crystal  symmetry  theory  result
Sr2CaMgZn2N4  Amm2  r2SCAN  conventional cell volume 338.1 Å³; number of formula units Z 2; volume per atom 16.90 Å³
Sc3SiTeSe  #44  mBEEF  conventional cell volume 268.3 Å³; number of formula units Z 2